DFT results

Formula; Space group; Method; Bandgap calculated with spin–orbit coupling (SOC) [eV]
BaPtAsO6; P312, #149; DFT-r2SCAN; 0.00
Li2TaVS4; P-6m2; DFT-r2SCAN; 0.00
Y2PtS; Cmcm; DFT-r2SCAN; 0.00
Ca3Zn2Sb4 (calcium zinc antimonide); C2/m, #12; r2SCAN+rVV10; 0.00